Simulation summary

HfZr3N [Pm-3m, #221] / GGA-PBEsol / min. optical phonon freq. at Γ (imag. as negative): 142.0 cm⁻¹ / λ_e-ph: 0.496 / 300 K electron mean free path: 4.252 nm
TaNb2V2N5 [P3m1, #156] / SevenNet-l3i5 (machine-learned potential) / min. optical phonon freq. at Γ (imag. as negative): 30.92 cm⁻¹
PdNiCl6 [R-3] / r²SCAN (remark: not the ground state) / min. optical phonon freq. at Γ (imag. as negative): 102.5 cm⁻¹
KIn2 [Imma, #74] / r²SCAN / min. optical phonon freq. at Γ (imag. as negative): 57.50 cm⁻¹